1. ordered Hf₀.₇₅Ti₀.₂₅O₂ (Immm): TM volume of the conventional unit cell (24 atoms) 287.6 Å³
2. double perovskite Sr₂CoFeO₆ (Fm3̄m): r2SCAN volume of the unit cell (40 atoms) 443.2 Å³